C in place of Si at the interface of NiSi(001) on Si(001), 1.12×10¹⁴ per cm² / r2SCAN (remark: another sort of site lies lower; an idealized interface; this method failed its lab check) / change in the conduction-band Schottky barrier with dopant segregation (doped − undoped) -0.03 eV